Task: estimate the HSE06 hybrid DFT result for TiHfGa4Ba8Te2O24 (R-3m, No. 166).
Answer: calculated band gap 3.53 eV